{"formula": "GeO6Re2", "sg": "P-31m, no. 162", "xc": "Slack's formula on r2SCAN's elastic constants", "κ_lat at room temperature from Slack's equation [W m-1 K-1]": 33.8}
{"formula": "BaCd2Sb2 (barium cadmium antimonide)", "sg": "Pnma, no. 62", "xc": "Slack's formula on r2SCAN's elastic constants", "κ_lat at room temperature from Slack's equation [W m-1 K-1]": 0.9}
{"formula": "Cs5NiO2(O2)2", "sg": "P1", "xc": "Slack's formula on r2SCAN+U's elastic constants", "κ_lat at room temperature from Slack's equation [W m-1 K-1]": 0.2}